Computed values

With DFT-r2SCAN, we obtain for Pd6PtIn (C2/m) (remark: metallic, and in good metals electrons carry most of the heat) a bulk over shear modulus of 3.57, a longitudinal sound speed of 4.44 km/s, a transverse sound speed of 2.01 km/s, a mean sound speed of 2.26 km/s, a Debye temperature of 271 K and a minimum lattice thermal conductivity of 0.76 W/(m K). Calculations on Mo2Rh5Pt5 (C2/m) with DFT-r2SCAN (remark: metallic, and in good metals electrons carry most of the heat) yield a bulk over shear modulus of 2.05, a longitudinal sound speed of 5.38 km/s, a transverse sound speed of 2.93 km/s, a mean sound speed of 3.26 km/s, a Debye temperature of 398 K and a minimum lattice thermal conductivity of 1.0 W/(m K). Calculations on MgZr5Ru6 (Immm) with DFT-r2SCAN (remark: metallic, and in good metals electrons carry most of the heat) yield a bulk over shear modulus of 2.12, a longitudinal sound speed of 5.82 km/s, a transverse sound speed of 3.13 km/s, a mean sound speed of 3.50 km/s, a Debye temperature of 406 K and a minimum lattice thermal conductivity of 1.0 W/(m K). Calculations on CaMg6Ga2 (P4/mmm) with DFT-r2SCAN (remark: metallic, and in good metals electrons carry most of the heat) yield a bulk over shear modulus of 1.67, a longitudinal sound speed of 5.42 km/s, a transverse sound speed of 3.13 km/s, a mean sound speed of 3.47 km/s, a Debye temperature of 365 K and a minimum lattice thermal conductivity of 0.81 W/(m K). With DFT-r2SCAN, we obtain for MnRh6SiAs3 (P-6m2) (remark: metallic, and in good metals electrons carry most of the heat) a bulk over shear modulus of 3.13, a longitudinal sound speed of 5.52 km/s, a transverse sound speed of 2.61 km/s, a mean sound speed of 2.94 km/s, a Debye temperature of 357 K and a minimum lattice thermal conductivity of 0.99 W/(m K). Calculations on Ba2NiP2 (C2/m) with r²SCAN+rVV10 (remark: metallic, and in good metals electrons carry most of the heat) yield a bulk over shear modulus of 1.75, a longitudinal sound speed of 4.37 km/s, a transverse sound speed of 2.49 km/s, a mean sound speed of 2.77 km/s, a Debye temperature of 282 K and a minimum lattice thermal conductivity of 0.61 W/(m K). With r²SCAN+rVV10, we obtain for C8H8NO9Pr (P-1) a bulk over shear modulus of 2.19, a longitudinal sound speed of 4.42 km/s, a transverse sound speed of 2.35 km/s, a mean sound speed of 2.63 km/s, a Debye temperature of 371 K and a minimum lattice thermal conductivity of 1.1 W/(m K). With DFT-r2SCAN, we obtain for Ca2RhPt3Si4 (P-4m2) (remark: metallic, and in good metals electrons carry most of the heat) a bulk over shear modulus of 2.34, a longitudinal sound speed of 5.15 km/s, a transverse sound speed of 2.69 km/s, a mean sound speed of 3.01 km/s, a Debye temperature of 348 K and a minimum lattice thermal conductivity of 0.89 W/(m K). With r²SCAN+U, we obtain for Fe14O15 (P-1) a bulk over shear modulus of 2.52, a longitudinal sound speed of 6.79 km/s, a transverse sound speed of 3.46 km/s, a mean sound speed of 3.88 km/s, a Debye temperature of 530 K and a minimum lattice thermal conductivity of 1.6 W/(m K). With DFT-r2SCAN, we obtain for Sc8As3Te4S (R-3m) (remark: metallic, and in good metals electrons carry most of the heat) a bulk over shear modulus of 1.52, a longitudinal sound speed of 5.35 km/s, a transverse sound speed of 3.17 km/s, a mean sound speed of 3.51 km/s, a Debye temperature of 370 K and a minimum lattice thermal conductivity of 0.82 W/(m K). Calculations on Sc6PdIn2 (P-62m) with DFT-r2SCAN (remark: metallic, and in good metals electrons carry most of the heat) yield a bulk over shear modulus of 1.97, a longitudinal sound speed of 5.00 km/s, a transverse sound speed of 2.75 km/s, a mean sound speed of 3.07 km/s, a Debye temperature of 322 K and a minimum lattice thermal conductivity of 0.73 W/(m K). With r²SCAN+U, we obtain for NiC2O4 (P21/c) a bulk over shear modulus of 1.46, a longitudinal sound speed of 6.12 km/s, a transverse sound speed of 3.66 km/s, a mean sound speed of 4.05 km/s, a Debye temperature of 563 K and a minimum lattice thermal conductivity of 1.6 W/(m K). Calculations on BaNiF6 (R-3m) with r²SCAN+U yield a bulk over shear modulus of 2.46, a longitudinal sound speed of 4.12 km/s, a transverse sound speed of 2.11 km/s, a mean sound speed of 2.37 km/s, a Debye temperature of 295 K and a minimum lattice thermal conductivity of 0.81 W/(m K). Calculations on LaCoNiP2 (I-4m2) with DFT-r2SCAN (remark: metallic, and in good metals electrons carry most of the heat) yield a bulk over shear modulus of 1.86, a longitudinal sound speed of 5.61 km/s, a transverse sound speed of 3.14 km/s, a mean sound speed of 3.49 km/s, a Debye temperature of 411 K and a minimum lattice thermal conductivity of 1.0 W/(m K). Calculations on rubidium zirconium phosphate (RbZr2(PO4)3) (R-3c) with DFT-r2SCAN yield a bulk over shear modulus of 2.44, a longitudinal sound speed of 7.46 km/s, a transverse sound speed of 3.84 km/s, a mean sound speed of 4.30 km/s, a Debye temperature of 520 K and a minimum lattice thermal conductivity of 1.4 W/(m K). Calculations on Y5Ru4Ag (P4/mmm) with DFT-r2SCAN (remark: metallic, and in good metals electrons carry most of the heat) yield a bulk over shear modulus of 2.32, a longitudinal sound speed of 4.54 km/s, a transverse sound speed of 2.38 km/s, a mean sound speed of 2.66 km/s, a Debye temperature of 290 K and a minimum lattice thermal conductivity of 0.69 W/(m K). With DFT-r2SCAN, we obtain for Rh6Zn5Sn (Cmmm) (remark: metallic, and in good metals electrons carry most of the heat) a bulk over shear modulus of 2.26, a longitudinal sound speed of 5.39 km/s, a transverse sound speed of 2.85 km/s, a mean sound speed of 3.18 km/s, a Debye temperature of 395 K and a minimum lattice thermal conductivity of 1.1 W/(m K). Calculations on BaSrCa2Sb2O (I4mm) with r²SCAN+rVV10 yield a bulk over shear modulus of 1.49, a longitudinal sound speed of 4.35 km/s, a transverse sound speed of 2.59 km/s, a mean sound speed of 2.87 km/s, a Debye temperature of 278 K and a minimum lattice thermal conductivity of 0.56 W/(m K). With r²SCAN+rVV10, we obtain for CsC6HO4Cl2·2H2O (P21/c) a bulk over shear modulus of 2.30, a longitudinal sound speed of 3.54 km/s, a transverse sound speed of 1.86 km/s, a mean sound speed of 2.08 km/s, a Debye temperature of 268 K and a minimum lattice thermal conductivity of 0.76 W/(m K). With r²SCAN+rVV10, we obtain for LaBiSe (I4/mmm) (remark: metallic, and in good metals electrons carry most of the heat) a bulk over shear modulus of 1.63, a longitudinal sound speed of 3.82 km/s, a transverse sound speed of 2.22 km/s, a mean sound speed of 2.46 km/s, a Debye temperature of 237 K and a minimum lattice thermal conductivity of 0.48 W/(m K). Calculations on KInS2 (C2/c) with r²SCAN+rVV10 yield a bulk over shear modulus of 3.42, a longitudinal sound speed of 3.53 km/s, a transverse sound speed of 1.62 km/s, a mean sound speed of 1.82 km/s, a Debye temperature of 179 K and a minimum lattice thermal conductivity of 0.41 W/(m K). Calculations on Sc2Co2Sn (Cmmm) with DFT-r2SCAN (remark: metallic, and in good metals electrons carry most of the heat) yield a bulk over shear modulus of 2.04, a longitudinal sound speed of 5.09 km/s, a transverse sound speed of 2.78 km/s, a mean sound speed of 3.10 km/s, a Debye temperature of 355 K and a minimum lattice thermal conductivity of 0.88 W/(m K). With r²SCAN+U, we obtain for stibivanite-2O (VSb2O5) a bulk over shear modulus of 1.08, a longitudinal sound speed of 3.40 km/s, a transverse sound speed of 2.19 km/s, a mean sound speed of 2.40 km/s, a Debye temperature of 290 K and a minimum lattice thermal conductivity of 0.71 W/(m K). Calculations on C8H24Br3N4O4Pd (C2) with r²SCAN+rVV10 (remark: metallic, and in good metals electrons carry most of the heat) yield a bulk over shear modulus of 2.16, a longitudinal sound speed of 3.78 km/s, a transverse sound speed of 2.02 km/s, a mean sound speed of 2.26 km/s, a Debye temperature of 319 K and a minimum lattice thermal conductivity of 0.98 W/(m K). With DFT-r2SCAN, we obtain for CaCuZnGa2 (I-4m2) (remark: metallic, and in good metals electrons carry most of the heat) a bulk over shear modulus of 2.56, a longitudinal sound speed of 4.41 km/s, a transverse sound speed of 2.23 km/s, a mean sound speed of 2.50 km/s, a Debye temperature of 284 K and a minimum lattice thermal conductivity of 0.71 W/(m K). With DFT-r2SCAN, we obtain for FePd6Ag (P4/mmm) (remark: metallic, and in good metals electrons carry most of the heat) a bulk over shear modulus of 3.23, a longitudinal sound speed of 4.64 km/s, a transverse sound speed of 2.17 km/s, a mean sound speed of 2.45 km/s, a Debye temperature of 296 K and a minimum lattice thermal conductivity of 0.83 W/(m K). Calculations on HoCr6Ge6 (Amm2) with DFT-r2SCAN (remark: metallic, and in good metals electrons carry most of the heat) yield a bulk over shear modulus of 1.05, a longitudinal sound speed of 5.12 km/s, a transverse sound speed of 3.31 km/s, a mean sound speed of 3.64 km/s, a Debye temperature of 432 K and a minimum lattice thermal conductivity of 1.0 W/(m K). With DFT-r2SCAN, we obtain for CeNiGa (P-62m) (remark: metallic, and in good metals electrons carry most of the heat) a bulk over shear modulus of 2.43, a longitudinal sound speed of 4.36 km/s, a transverse sound speed of 2.25 km/s, a mean sound speed of 2.51 km/s, a Debye temperature of 286 K and a minimum lattice thermal conductivity of 0.72 W/(m K). Calculations on Sc5Pd6Zn (Immm) with DFT-r2SCAN (remark: metallic, and in good metals electrons carry most of the heat) yield a bulk over shear modulus of 3.64, a longitudinal sound speed of 4.73 km/s, a transverse sound speed of 2.12 km/s, a mean sound speed of 2.39 km/s, a Debye temperature of 276 K and a minimum lattice thermal conductivity of 0.75 W/(m K). With DFT-r2SCAN, we obtain for BiGaCr2S6 (P21/m) a bulk over shear modulus of 1.60, a longitudinal sound speed of 4.50 km/s, a transverse sound speed of 2.63 km/s, a mean sound speed of 2.91 km/s, a Debye temperature of 316 K and a minimum lattice thermal conductivity of 0.72 W/(m K). Calculations on Al5C3N (P63/mmc) with DFT-r2SCAN yield a bulk over shear modulus of 1.45, a longitudinal sound speed of 10.6 km/s, a transverse sound speed of 6.35 km/s, a mean sound speed of 7.03 km/s, a Debye temperature of 939 K and a minimum lattice thermal conductivity of 2.6 W/(m K). With DFT-r2SCAN, we obtain for MnPdPt4As (P4/mmm) (remark: metallic, and in good metals electrons carry most of the heat) a bulk over shear modulus of 2.81, a longitudinal sound speed of 4.39 km/s, a transverse sound speed of 2.16 km/s, a mean sound speed of 2.42 km/s, a Debye temperature of 288 K and a minimum lattice thermal conductivity of 0.77 W/(m K).